Q: What does PBE0 give for Al on Hf's site next to a vacancy of O in monoclinic HfO2 (P21/c)?
A: The association energy ((Al_Hf-V_O)•• formed from Al_Hf× + V_O••, energy released on pairing) is 0.95 eV, the association energy ((Al_Hf-V_O)• formed from Al_Hf′ + V_O••, energy released on pairing) is 1.26 eV, the association energy ((Al_Hf-V_O)× formed from Al_Hf′ + V_O•, energy released on pairing) is 0.62 eV, the association energy ((Al_Hf-V_O)′ formed from Al_Hf′ + V_O×, energy released on pairing) is 0.06 eV and the association energy ((Al_Hf-V_O)′′ formed from Al_Hf′ + V_O′, energy released on pairing) is -0.21 eV.